Computed values

[r2SCAN+rVV10] ZnInGaSe3S [P1]: principal EFG component Vzz at the S site = -9.39 ×10²¹ V/m², asymmetry parameter of the electric field gradient at S = 0.45, modulus of the sulfur nuclear quadrupole coupling e²Qq/h = 15.8 MHz, highest nuclear quadrupole resonance frequency of sulfur = 8.14 MHz
[r²SCAN] LaMnAs₂ [P4/nmm]: principal EFG component Vzz at the La site = -5.52 ×10²¹ V/m², asymmetry parameter of the electric field gradient at La = 0.13, modulus of the lanthanum nuclear quadrupole coupling e²Qq/h = 27.5 MHz, highest nuclear quadrupole resonance frequency of lanthanum = 5.89 MHz, principal EFG component Vzz at the Mn site = 1.02 ×10²¹ V/m², asymmetry parameter of the electric field gradient at Mn = 0.34
[r²SCAN] Zr3PdPt2In2Ga [Amm2]: principal EFG component Vzz at the Pd site = 5.91 ×10²¹ V/m², asymmetry parameter of the electric field gradient at Pd = 0.05, modulus of the palladium nuclear quadrupole coupling e²Qq/h = 94.3 MHz, highest nuclear quadrupole resonance frequency of palladium = 28.3 MHz, asymmetry parameter of the electric field gradient at In = 1
[r²SCAN] Ta4NbGeB2 [I4/mcm]: principal EFG component Vzz at the B site = 0.74 ×10²¹ V/m², asymmetry parameter of the electric field gradient at B = 0.27, modulus of the boron nuclear quadrupole coupling e²Qq/h = 0.731 MHz, highest nuclear quadrupole resonance frequency of boron = 0.370 MHz
[r2SCAN+U+rVV10] Cs₂CuMnBr₆ [P4/nmm]: principal EFG component Vzz at the Cu site = -8.74 ×10²¹ V/m², asymmetry parameter of the electric field gradient at Cu = 0.00, modulus of the copper nuclear quadrupole coupling e²Qq/h = 46.5 MHz, highest nuclear quadrupole resonance frequency of copper = 23.2 MHz, principal EFG component Vzz at the Mn site = -5.74 ×10²¹ V/m², asymmetry parameter of the electric field gradient at Mn = 0.00
[r²SCAN] Li₄Y₃NpSe₈ [R3̄m]: principal EFG component Vzz at the Y site = 0.78 ×10²¹ V/m², asymmetry parameter of the electric field gradient at Y = 0.24
[r2SCAN+rVV10] BaYAuSe₃ [Cmcm]: principal EFG component Vzz at the Ba site = 1.13 ×10²¹ V/m², asymmetry parameter of the electric field gradient at Ba = 0.85, modulus of the barium nuclear quadrupole coupling e²Qq/h = 6.45 MHz, highest nuclear quadrupole resonance frequency of barium = 3.60 MHz, principal EFG component Vzz at the Y site = 2.65 ×10²¹ V/m², asymmetry parameter of the electric field gradient at Y = 0.47
[r²SCAN] NaSrNb₂O₆F [I4̄m2]: principal EFG component Vzz at the Na site = 0.30 ×10²¹ V/m², asymmetry parameter of the electric field gradient at Na = 0.00, modulus of the sodium nuclear quadrupole coupling e²Qq/h = 0.761 MHz, highest nuclear quadrupole resonance frequency of sodium = 0.381 MHz, principal EFG component Vzz at the Sr site = -2.73 ×10²¹ V/m², asymmetry parameter of the electric field gradient at Sr = 0.00